compound, symmetry, case, method, remark, result
Ta7N9, C2/m, "(010) surface, slab: large", RPBE, -, adsorption energy of H by RPBE -0.23 eV
Ni4RhGaAl4, R3m, -, RPBE, relaxed again to a volume 10% larger than its try's, adsorption energy of H by RPBE -0.19 eV
fcc Ag, -, "(111) surface, slab: large", RPBE, -, adsorption energy of H by RPBE 0.313 eV; adsorption energy of CO by RPBE 0.07 eV; adsorption energy of H less that of CO by RPBE 0.25 eV
monoclinic Pd-Ag-Sn compound Pd6Ag5Sn, "P2/m, no. 10", (001) surface, RPBE, -, adsorption energy of H by RPBE -0.21 eV
orthorhombic As1 P1 Pd1, "Pbcn, no. 60", (100) surface, RPBE, -, adsorption energy of H by RPBE -0.05 eV
CsCl-type MgPd, "Pm-3m, no. 221", "(110) surface, slab: large", RPBE, -, adsorption energy of H by RPBE -0.22 eV; adsorption energy of CO by RPBE -0.76 eV; adsorption energy of H less that of CO by RPBE 0.53 eV